{"formula": "NaCeSn2Br8", "sg": "P2/m", "xc": "r2SCAN+U", "size of the spin moment per cerium atom with spin-orbit interaction included [μB]": 1.00, "total spin mag. moment incl. SO coupling [μB per formula unit]": 0.99}
{"formula": "Pd3CrTe8", "sg": "C2/m", "xc": "r2SCAN+rVV10", "size of the spin moment per chromium atom with spin-orbit interaction included [μB]": 3.02}
{"formula": "HgPaCl4", "sg": "Imma", "xc": "r2SCAN+rVV10", "size of the spin moment per protactinium atom with spin-orbit interaction included [μB]": 0.84, "total spin mag. moment incl. SO coupling [μB per formula unit]": 0.93}
{"formula": "Sr2CrPuO6", "sg": "P-1", "xc": "r2SCAN+U", "size of the spin moment per chromium atom with spin-orbit interaction included [μB]": 2.40, "size of the spin moment per plutonium atom with spin-orbit interaction included [μB]": 2.63}